According to r²SCAN, Sc6Ag5Al (Cmmm) has a Bader partial charge averaged over Sc sites of 1.52 e, a Bader partial charge averaged over Ag sites of -1.57 e and a Bader partial charge averaged over Al sites of -1.27 e. According to r²SCAN, FeNiGe (P21/m) has a Bader partial charge averaged over Fe sites of 0.24 e, a Bader partial charge averaged over Ni sites of -0.17 e and a Bader partial charge averaged over Ge sites of -0.07 e. According to r²SCAN, ScHfAu6 (Pmm2) has a Bader partial charge averaged over Sc sites of 1.73 e, a Bader partial charge averaged over Hf sites of 1.96 e and a Bader partial charge averaged over Au sites of -0.61 e. At the r²SCAN level, VPd3Au12 (P4/mmm) shows a Bader partial charge averaged over V sites of 1.26 e, a Bader partial charge averaged over Pd sites of 0.06 e and a Bader partial charge averaged over Au sites of -0.12 e. At the r²SCAN level, Sc2MoAg (P4/mmm) shows a Bader partial charge averaged over Sc sites of 1.37 e, a Bader partial charge averaged over Mo sites of -1.53 e and a Bader partial charge averaged over Ag sites of -1.22 e. At the r²SCAN level, Sc4Rh5Zn (P4/mmm) shows a Bader partial charge averaged over Sc sites of 1.57 e, a Bader partial charge averaged over Rh sites of -1.32 e and a Bader partial charge averaged over Zn sites of 0.33 e. At the r²SCAN level, Ba2AuIn (P4/mmm) shows a Bader partial charge averaged over Ba sites of 1.16 e, a Bader partial charge averaged over Au sites of -1.19 e and a Bader partial charge averaged over In sites of -1.13 e. At the r2SCAN+rVV10 level, LuHCl2 (P63/mmc) shows a Bader partial charge averaged over Lu sites of 2.03 e, a Bader partial charge averaged over H sites of -0.62 e and a Bader partial charge averaged over Cl sites of -0.71 e.